compound  symmetry  theory  result
Li3NbO4  P63/mmc, no. 194  r2SCAN meta-GGA  ρ 3.55 g/cm³; crystal binding energy relative to isolated atoms 5.43 eV/atom
BeAuScS3  P-3m1, no. 164  r2SCAN meta-GGA  ρ 4.94 g/cm³; formation energy ΔE_cp relative to the most competing phases 38 meV atom⁻¹; crystal binding energy relative to isolated atoms 4.66 eV/atom
LaPtSn  I41md, no. 109  r2SCAN meta-GGA  ρ 9.60 g/cm³; formation energy ΔE_cp relative to the most competing phases 74 meV atom⁻¹; crystal binding energy relative to isolated atoms 5.38 eV/atom; density of states at the Fermi energy 0.64 per eV per atom
CsZn2AsTe  I4mm, no. 107  r2SCAN meta-GGA  ρ 5.39 g/cm³; formation energy ΔE_cp relative to the most competing phases 1 meV atom⁻¹; crystal binding energy relative to isolated atoms 2.41 eV/atom